At the EV93 level, monoclinic Pb<sub>5</sub>ZnSe<sub>6</sub> (space group C2/m) shows a harmonic average of the effective mass of holes over crystal directions of 0.360 mₑ.
According to vdW-DF-C09, rhombohedral bismuth scandate (BiScO<sub>3</sub>) (space group R3c) (remark: doubtful) has a harmonic average of the effective mass of holes over crystal directions of 1.841 mₑ.